Q: What does r²SCAN give for GaAl11O17 in P6_3/mmc?
A: The net magnetic moment is 0.00 μB/atom.